Simulation summary

At the r²SCAN level, Cd4P5I (I-4, no. 82) shows an E_form of -0.2 eV atom⁻¹.
According to r²SCAN, LaRh2Ge7 (Cmmm) has a theoretical E_gap of 0.0 eV.
At the r²SCAN level, TiTaTc (P3m1) shows a net magnetization of 0.0 μB per atom.
According to phonons alone in PBEsol, at 300 K, Th2Sb2AsSe (P4mm) has an electron mean free path at 300 K of 16.1 nm.
According to r²SCAN, Cs4MoO6 (C2, no. 5) has a density of 4.27 g/cm³, an energy relative to competing phases of 46 meV/atom and an E_coh of 4.14 eV atom⁻¹.
According to PBEsol+DMFT at 600 K with a fixed double counting, CsFe4Sb12 (cesium iron antimonide) (Im-3, no. 204) (double counting: fixed, kelvin: 600) has a proportion of states on the magnetic ions at the poorer edge of the DMFT band gap, defined as 0 if the gap is absent or set by a broad band of 0.0 %.
According to GGA-PBEsol, Sr2HgN2 (strontium mercury nitride) (I4/mmm, no. 139) has a mean atomic volume of 20 A^3/atom.
At the HSE06+D3 level, CaBi2S4 (R-3m) shows an E_form of -1.0 eV atom⁻¹.
According to GGA-PBEsol, the Ni-Cu-Al compound NiCuAl (P3m1, no. 156) has a lowest optical phonon frequency at Γ (imaginary shown as negative) of 111.7 1/cm, a basal-plane resistivity due to electron-phonon scattering at 300 K of 8.871 uOhm cm, a phonon contribution to the c-axis resistivity at 300 K of 6.216 uOhm cm, an electron-phonon coupling strength λ of 0.218 and a conduction-electron mean free path at 300 K of 11.85 nm.
At the HSE06 level, CsInF3 (Fm-3m) shows a theoretical direct gap E_g^dir of 4.26 eV.
According to GGA-PBE, CaBa2SeO6 (Fm-3m, no. 225) has a theoretical direct gap E_g^dir of 2.13 eV.
At the r²SCAN level, potassium hexafluorosilicate (P-3m1, no. 164) shows a density of 3.06 g/cm³, an energy relative to competing phases of -71 meV/atom and an E_coh of 4.71 eV atom⁻¹. In the lab, K2SiF6 (hieratite, Fm-3m) shows a density of 2.665 g/cm³.
At the r²SCAN level, Sc2ZrO5 (scandium zirconium oxide) (P-1, no. 2) shows a high-frequency dielectric constant ε_∞ of 4.53, a lowest zone-centre optical mode frequency of 119 1/cm, a maximum zone-center phonon frequency with LO-TO splitting of 752 1/cm and an average frequency ω_avg of the polar lattice vibrations of 244 1/cm.
According to GGA-PBEsol, Pd2BC2 (I4/mmm, no. 139) has a lowest optical phonon frequency at Γ (imaginary shown as negative) of -43.25 1/cm.
At the r2SCAN+rVV10 level, cotunnite-type stannous chloride shows a highest Γ-point phonon frequency without LO–TO splitting of 254 1/cm, a Raman shift of the strongest line from 150 to 450 cm⁻¹ of 202 1/cm, an absolute Raman efficiency of the dominant line in the 150–450 cm⁻¹ window of 634.4 10⁻⁹ per cm and steradian, a Raman efficiency summed over all non-longitudinal modes between 150 and 450 cm⁻¹ of 1464.4 10⁻⁹ per cm and steradian and an integrated intensity of the strongest Raman peak between 150 and 450 cm⁻¹ relative to the total above 50 cm⁻¹ (LO modes excluded) of 27 %.
At the r2SCAN+U level, MnPdF6 (manganese palladium fluoride) (P312, no. 149) shows a density of 3.81 g/cm³ and an energy relative to competing phases of 85 meV/atom.
According to r2SCAN+rVV10, RbAlSi (rubidium aluminum silicide) (C2/m, no. 12) has an E_form of 0.0 eV atom⁻¹.
At the r2SCAN+rVV10 level, NaBiO2 (sodium bismuth oxide) (Fdd2, no. 43) shows a density of 7.29 g/cm³ and an E_coh of 3.83 eV atom⁻¹.
According to GGA-PBEsol, Ba (Im-3m) (at 3 GPa) (remark: doubtful) has an electron-phonon coupling strength λ of 0.546.
At the r2SCAN+U level, Rb2LiFeO4 (rubidium lithium iron oxide) (Cmc21, no. 36) shows a theoretical E_gap of 0.9 eV.
According to r²SCAN, lithium disulfide (Pnma, no. 62) has an E_form of -1.1 eV atom⁻¹.
At the r2SCAN+rVV10 level, lead iodide (Pnma, no. 62) shows a static dielectric constant ε_0 of 30. In the lab, PbI2 (P-3m1) shows a static permittivity of 20.8.
At the r²SCAN level, RaPb2Cl6 (radium lead chloride) (Immm, no. 71) shows a r2SCAN high-frequency relative permittivity of 3.73.
At the GGA-PBE level, L10 CrPd (P4/mmm) shows an E_form of 0.0 eV atom⁻¹.